Simulation summary

r²SCAN+U+rVV10 gives orthorhombic K2CuMnCl5 (Cmc21, #36) a Cl 3p electron count per atom (filled states) of 5.7 and a centroid of the occupied Cl 3p PDOS (E_VBM = 0) of -4.17 eV. DFT-r2SCAN gives monoclinic Ca2Pd2Zn (C2/c, #15) a Pd 4d electron count per atom (filled states) of 9.6, an E_F-referenced center of mass of the occupied Pd 4d partial DOS of -3.07 eV, a Zn 3d electron count per atom (filled states) of 10 and an E_F-referenced center of mass of the occupied Zn 3d partial DOS of -7.27 eV. DFT-r2SCAN gives BaSrPd4 (F-43m) a Ba 5p electron count per atom (filled states) of 5.9, an E_F-referenced center of mass of the occupied Ba 5p partial DOS of -13.91 eV, a Pd 4d electron count per atom (filled states) of 9.5 and an E_F-referenced center of mass of the occupied Pd 4d partial DOS of -2.80 eV. DFT-r2SCAN predicts that orthorhombic La3Ni3Ga (Cmcm, #63) has a La 5d electron count per atom (filled states) of 2.3, an E_F-referenced center of mass of the occupied La 5d partial DOS of -1.93 eV, a La 4f electron count per atom (filled states) of 0.2, an E_F-referenced center of mass of the occupied La 4f partial DOS of -1.53 eV, a Ni 3d electron count per atom (filled states) of 8.8 and an E_F-referenced center of mass of the occupied Ni 3d partial DOS of -1.83 eV. r²SCAN+rVV10 gives triclinic C8H16Cl2O4Pu (P-1, #2) a Pu 6d electron count per atom (filled states) of 1.6, a centroid of the occupied Pu 6d PDOS (E_VBM = 0) of -3.37 eV, a Pu 5f electron count per atom (filled states) of 4.9, a centroid of the occupied Pu 5f PDOS (E_VBM = 0) of -1.77 eV, a H 1s electron count per atom (filled states) of 0.7 and a centroid of the occupied H 1s PDOS (E_VBM = 0) of -4.44 eV. DFT-r2SCAN predicts that MnNi5As (P4/mmm) has a Mn 3d electron count per atom (filled states) of 5.6, an E_F-referenced center of mass of the occupied Mn 3d partial DOS of -2.68 eV, a Ni 3d electron count per atom (filled states) of 8.9, an E_F-referenced center of mass of the occupied Ni 3d partial DOS of -1.95 eV, an As 4s electron count per atom (filled states) of 1.6 and an E_F-referenced center of mass of the occupied As 4s partial DOS of -12.60 eV. DFT-r2SCAN predicts that tetragonal Pd4Au3Ge (I4/mmm, #139) has a Ge 4p electron count per atom (filled states) of 2.6 and an E_F-referenced center of mass of the occupied Ge 4p partial DOS of -4.56 eV. DFT-r2SCAN predicts that trigonal CdAlIO6 (P-31c, #163) has a Cd 4d electron count per atom (filled states) of 9.9, a centroid of the occupied Cd 4d PDOS (E_VBM = 0) of -5.51 eV, an Al 3p electron count per atom (filled states) of 0.7, a centroid of the occupied Al 3p PDOS (E_VBM = 0) of -3.89 eV, an I 5p electron count per atom (filled states) of 1.5 and a centroid of the occupied I 5p PDOS (E_VBM = 0) of -5.94 eV. DFT-r2SCAN gives orthorhombic BaLu2O4 (Pnma, #62) an O 2p electron count per atom (filled states) of 5.1 and a centroid of the occupied O 2p PDOS (E_VBM = 0) of -1.81 eV. r²SCAN+rVV10 predicts that hexagonal Ho6MnBi2 (P-62m, #189) has a Ho 5d electron count per atom (filled states) of 2.1, an E_F-referenced center of mass of the occupied Ho 5d partial DOS of -1.79 eV, a Mn 3d electron count per atom (filled states) of 5.5, an E_F-referenced center of mass of the occupied Mn 3d partial DOS of -3.04 eV, a Bi 6s electron count per atom (filled states) of 1.6 and an E_F-referenced center of mass of the occupied Bi 6s partial DOS of -11.62 eV. r²SCAN+rVV10 predicts that CsNa2Cl3 (Immm) has a Cs 5p electron count per atom (filled states) of 6.0, a centroid of the occupied Cs 5p PDOS (E_VBM = 0) of -5.89 eV, a Cl 3p electron count per atom (filled states) of 5.8 and a centroid of the occupied Cl 3p PDOS (E_VBM = 0) of -0.77 eV. DFT-r2SCAN predicts that La8PdPt5 (I-4) has a Pt 5d electron count per atom (filled states) of 8.9 and an E_F-referenced center of mass of the occupied Pt 5d partial DOS of -3.65 eV. DFT-r2SCAN gives monoclinic La8GaAl2 (C2/m, #12) a La 5d electron count per atom (filled states) of 2.3, an E_F-referenced center of mass of the occupied La 5d partial DOS of -1.19 eV, a La 4f electron count per atom (filled states) of 0.1, an E_F-referenced center of mass of the occupied La 4f partial DOS of -0.82 eV, a Ga 4s electron count per atom (filled states) of 1.2 and an E_F-referenced center of mass of the occupied Ga 4s partial DOS of -5.96 eV. DFT-r2SCAN predicts that tetragonal Ba5Mg4Zn4 (I4/m, #87) has a Ba 5p electron count per atom (filled states) of 6.0, an E_F-referenced center of mass of the occupied Ba 5p partial DOS of -14.31 eV, a Zn 3d electron count per atom (filled states) of 10 and an E_F-referenced center of mass of the occupied Zn 3d partial DOS of -7.23 eV. DFT-r2SCAN predicts that Fe2RhGa (F-43m) has a Ga 4p electron count per atom (filled states) of 2.6 and an E_F-referenced center of mass of the occupied Ga 4p partial DOS of -3.93 eV. DFT-r2SCAN gives tetragonal CaY2Ir2 (P4/mbm, #127) an Y 4d electron count per atom (filled states) of 2.1, an E_F-referenced center of mass of the occupied Y 4d partial DOS of -2.40 eV, an Ir 5d electron count per atom (filled states) of 8.3 and an E_F-referenced center of mass of the occupied Ir 5d partial DOS of -2.17 eV. r²SCAN+U predicts that MgCo4P12O36 (P1) has a Co 3d electron count per atom (filled states) of 6.9, an E_F-referenced center of mass of the occupied Co 3d partial DOS of -3.97 eV, a P 3p electron count per atom (filled states) of 1.1, an E_F-referenced center of mass of the occupied P 3p partial DOS of -6.58 eV, an O 2p electron count per atom (filled states) of 5.0 and an E_F-referenced center of mass of the occupied O 2p partial DOS of -3.99 eV. r²SCAN+U+rVV10 predicts that orthorhombic NH4MnPO4·H2O (Pnma, #62) has a P 3p electron count per atom (filled states) of 1.1, a centroid of the occupied P 3p PDOS (E_VBM = 0) of -6.04 eV, an O 2p electron count per atom (filled states) of 5.1 and a centroid of the occupied O 2p PDOS (E_VBM = 0) of -4.18 eV. r²SCAN+rVV10 gives tetragonal Rb2HgI2F2 (I4/mmm, #139) a Rb 4p electron count per atom (filled states) of 6.0, a centroid of the occupied Rb 4p PDOS (E_VBM = 0) of -9.24 eV, a Hg 5d electron count per atom (filled states) of 10, a centroid of the occupied Hg 5d PDOS (E_VBM = 0) of -5.22 eV, an I 5p electron count per atom (filled states) of 5.5 and a centroid of the occupied I 5p PDOS (E_VBM = 0) of -0.90 eV. DFT-r2SCAN predicts that tetragonal NbMn2Pt (P4/mmm, #123) has a Nb 4d electron count per atom (filled states) of 4.4, an E_F-referenced center of mass of the occupied Nb 4d partial DOS of -2.55 eV, a Mn 3d electron count per atom (filled states) of 5.6, an E_F-referenced center of mass of the occupied Mn 3d partial DOS of -2.72 eV, a Pt 5d electron count per atom (filled states) of 9.0 and an E_F-referenced center of mass of the occupied Pt 5d partial DOS of -3.91 eV. DFT-r2SCAN gives orthorhombic VWB2 (Pmc21, #26) a V 3d electron count per atom (filled states) of 3.9, an E_F-referenced center of mass of the occupied V 3d partial DOS of -2.96 eV, a W 5d electron count per atom (filled states) of 4.9, an E_F-referenced center of mass of the occupied W 5d partial DOS of -4.12 eV, a B 2p electron count per atom (filled states) of 2.6 and an E_F-referenced center of mass of the occupied B 2p partial DOS of -5.49 eV. DFT-r2SCAN predicts that orthorhombic V2CrRu3 (Cmmm, #65) has a V 3d electron count per atom (filled states) of 3.8, an E_F-referenced center of mass of the occupied V 3d partial DOS of -2.82 eV, a Cr 3d electron count per atom (filled states) of 4.9, an E_F-referenced center of mass of the occupied Cr 3d partial DOS of -2.25 eV, a Ru 4d electron count per atom (filled states) of 7.3 and an E_F-referenced center of mass of the occupied Ru 4d partial DOS of -3.37 eV. DFT-r2SCAN gives monoclinic PrNbO4 (C2/c, #15) a Pr 5d electron count per atom (filled states) of 1.1, a centroid of the occupied Pr 5d PDOS (E_VBM = 0) of -2.66 eV, a Nb 4d electron count per atom (filled states) of 2.6, a centroid of the occupied Nb 4d PDOS (E_VBM = 0) of -3.18 eV, an O 2p electron count per atom (filled states) of 4.8 and a centroid of the occupied O 2p PDOS (E_VBM = 0) of -1.92 eV. r²SCAN+rVV10 gives triclinic C10H11Br3N4NiO (P-1, #2) a Ni 3d electron count per atom (filled states) of 8.3, a centroid of the occupied Ni 3d PDOS (E_VBM = 0) of -1.71 eV, a C 2p electron count per atom (filled states) of 2.6, a centroid of the occupied C 2p PDOS (E_VBM = 0) of -5.83 eV, an O 2p electron count per atom (filled states) of 5.0 and a centroid of the occupied O 2p PDOS (E_VBM = 0) of -5.35 eV.